SCAN gives anatase-type SnO2 (space group I41/amd) a conventional cell volume (Z = 4) of 162.6 Å³.
r²SCAN+D3(BJ) predicts that rhombohedral InSbSeTe2 (space group No. 160) has a conventional cell volume (hexagonal axes, Z = 3) of 451.5 Å³ and a volume per atom of 30.10 Å³.